Compound	Space group	Method	Result
tetragonal CuTi$_2$Zr	P4/mmm, No. 123	r²SCAN	ε$_2$^inter(3 eV) 12; ε$_2$^inter(5 eV) 9.7
tetragonal BiRh$_4$Mg$_5$	P4/mmm, No. 123	r²SCAN	ε$_2$^inter(3 eV) 7.1; ε$_2$^inter(5 eV) 5.6
BaSrPt4	F-43m	r²SCAN	ε$_2$^inter(3 eV) 8.6; ε$_2$^inter(5 eV) 7.5
monoclinic BeTa$_2$P	P2$_1$/m, No. 11	r²SCAN	ε$_2$^inter(0.5 eV) 64; ε$_2$^inter(0.75 eV) 32; ε$_2$^inter(1 eV) 28; ε$_2$^inter(1.25 eV) 28; ε$_2$^inter(1.5 eV) 22; ε$_2$^inter(2 eV) 20
Rh8Zn	I4/mmm	r²SCAN	ε$_2$^inter(0.5 eV) 249; ε$_2$^inter(0.75 eV) 119; ε$_2$^inter(1 eV) 85; ε$_2$^inter(1.25 eV) 64; ε$_2$^inter(1.5 eV) 47; ε$_2$^inter(2 eV) 29
hexagonal In$_2$Ag$_3$Ca	P6$_3$/mmc, No. 194	r²SCAN	ε$_2$^inter(3 eV) 6.9; ε$_2$^inter(5 eV) 3.7
monoclinic Ta$_4$CSe$_5$	C2/m, No. 12	r²SCAN	ε$_2$^inter(3 eV) 11; ε$_2$^inter(5 eV) 9.8
tetragonal ZnPtCaSi$_2$	I$\bar{4}$m2, No. 119	r²SCAN	ε$_2$^inter(3 eV) 17; ε$_2$^inter(5 eV) 6.8
orthorhombic InRh$_2$Y$_6$	Immm, No. 71	r²SCAN	ε$_2$^inter(3 eV) 10; ε$_2$^inter(5 eV) 6.0
tetragonal OsRuAcSi$_2$	I$\bar{4}$m2, No. 119	r²SCAN	ε$_2$^inter(0.5 eV) 14; ε$_2$^inter(0.75 eV) 20; ε$_2$^inter(1 eV) 25; ε$_2$^inter(1.25 eV) 18; ε$_2$^inter(1.5 eV) 11; ε$_2$^inter(2 eV) 13
orthorhombic InZn$_3$Ca	Cmme, No. 67	r²SCAN	ε$_2$^inter(3 eV) 14; ε$_2$^inter(5 eV) 4.2
BaMgIn2Al	I-4m2	r²SCAN	ε$_2$^inter(0.5 eV) 26; ε$_2$^inter(0.75 eV) 28; ε$_2$^inter(1 eV) 25; ε$_2$^inter(1.25 eV) 23; ε$_2$^inter(1.5 eV) 22; ε$_2$^inter(2 eV) 25
Ta3WMo4	P4/mmm	r²SCAN	ε$_2$^inter(3 eV) 19; ε$_2$^inter(5 eV) 18
monoclinic RuY$_3$Ge$_3$	C2/m, No. 12	r²SCAN	ε$_2$^inter(0.5 eV) 45; ε$_2$^inter(0.75 eV) 31; ε$_2$^inter(1 eV) 29; ε$_2$^inter(1.25 eV) 19; ε$_2$^inter(1.5 eV) 15; ε$_2$^inter(2 eV) 13
hexagonal Nb$_3$AsTe$_3$	P6$_3$/m, No. 176	r²SCAN	ε$_2$^inter(3 eV) 11; ε$_2$^inter(5 eV) 11
BaNiAgP	P4/nmm	r²SCAN	ε$_2$^inter(3 eV) 5.4; ε$_2$^inter(5 eV) 4.8
orthorhombic Pd$_7$Ca$_3$P$_2$	Cmmm, No. 65	r²SCAN	ε$_2$^inter(3 eV) 9.2; ε$_2$^inter(5 eV) 4.4
tetragonal Co$_2$YGeSi	I4mm, No. 107	r²SCAN	ε$_2$^inter(3 eV) 15; ε$_2$^inter(5 eV) 7.8
Zr2CAs	P63/mmc	r²SCAN	ε$_2$^inter(3 eV) 14; ε$_2$^inter(5 eV) 9.1
orthorhombic AlPd$_4$Si	Pnma, No. 62	r²SCAN	ε$_2$^inter(0.5 eV) 83; ε$_2$^inter(0.75 eV) 32; ε$_2$^inter(1 eV) 18; ε$_2$^inter(1.25 eV) 16; ε$_2$^inter(1.5 eV) 19; ε$_2$^inter(2 eV) 19
Zr2MoIn	P4/mmm	r²SCAN	ε$_2$^inter(3 eV) 25; ε$_2$^inter(5 eV) 11
orthorhombic Zn$_2$CuPd$_5$	Pbam, No. 55	r²SCAN	ε$_2$^inter(3 eV) 11; ε$_2$^inter(5 eV) 5.5
orthorhombic Nb$_2$ZrSi	Cmcm, No. 63	r²SCAN	ε$_2$^inter(0.5 eV) 46; ε$_2$^inter(0.75 eV) 43; ε$_2$^inter(1 eV) 37; ε$_2$^inter(1.25 eV) 30; ε$_2$^inter(1.5 eV) 31; ε$_2$^inter(2 eV) 24
tetragonal GaZn$_2$IrBa	P4/mmm, No. 123	r²SCAN	ε$_2$^inter(0.5 eV) 0.91; ε$_2$^inter(0.75 eV) 1.2; ε$_2$^inter(1 eV) 2.1; ε$_2$^inter(1.25 eV) 3.3; ε$_2$^inter(1.5 eV) 4.9; ε$_2$^inter(2 eV) 7.8